DFT results

Crystal & Space group & Case & Method & Remark & Result \\
\hline
GaVMoO₆ & #102 & - & r2SCAN+U & - & site-averaged V spin moment (incl. induced contributions) 1 Bohr magnetons; site-averaged Mo spin moment (incl. induced contributions) 1 Bohr magnetons \\
InSbS₄ & #10 & - & r2SCAN + SOC & - & SOC-induced valence-band spin splitting 0.00 meV; valence-band spin-splitting coefficient α 0.00 eV Å; CB spin splitting 0.00 meV; k-linear conduction-band spin-splitting coefficient 0.00 eV Å \\
orthorhombic praseodymium scandium oxide & - & - & DFT-r2SCAN & - & highest polar LO phonon frequency 657 1/cm \\
Ag₂AlFeCl₆I₂ & #1 & superlattice, 2/2 stacking & DFT-r2SCAN & - & mass density 3.349 g/cm^3; average nearest-neighbor distance 2.308 Å; a-axis lattice constant 5.848 Å; unit cell dimension b 6.010 Å; c 21.73 Å; mean separation ⟨d⟩ between iron and its 3 closest neighbors 2.205 Å \\
elemental silicon & - & Er_{Si} & r2SCAN with HSE06 band edges & 4f levels left out & (-/0) level relative to the valence band maximum 0.76 eV; (-/0) level's depth below the conduction band minimum 0.39 eV \\
NbSe₂ (0001) (P6₃/mmc)/Cu₂MgSiSe₄ (110) (Pmn2₁) junction & - & - & r2SCAN+rVV10 & - & minimum distance across the interface d_min 2.70 Å; dipole-induced potential shift at the interface 0.608 eV \\
SrInAsO & #186 & holes & HSE06 + SOC & - & peak relaxation-time-normalized power factor at room temperature with S at least 100 μV K⁻¹ in absolute value 4.4 ×10¹⁰ W/(m K² s); peak relaxation-time-normalized power factor at 600 K with S at least 100 μV K⁻¹ in absolute value 16 ×10¹⁰ W/(m K² s) \\
Li₄CuNBrCl & #44 & - & WC & - & calculated band gap E_g 1.1 eV \\